PuScRa2O6 [Fm-3m, No. 225] by r²SCAN+U → electric field gradient (EFG) Vzz at radium nuclei 0.007 ×10²¹ V/m², EFG asymmetry (Ra) 0.00, electric field gradient (EFG) Vzz at scandium nuclei 0.00 ×10²¹ V/m², electric field gradient (EFG) Vzz at oxygen nuclei 2.35 ×10²¹ V/m², EFG asymmetry (O) 0.00, unsigned quadrupole coupling constant (QCC) of O 1.45 MHz
Al6NiCo [P-6m2, No. 187] by DFT-PBEsol → theoretical E_gap 0.00 eV
amorphous Si53Y30La17 oxide by r²SCAN+rVV10 (remark: a learned potential made the glass; this method failed its lab check; its conductivities tend to be low) → harmonic Allen-Feldman heat conductivity at 300 K 0.670 W/m·K, thermal diffusivity α at 300 K 0.327 mm²/s
Os2ErSi2 [I4/mmm, No. 139] by DFT-r2SCAN → DOS at EF with SOC 0.53 per eV per atom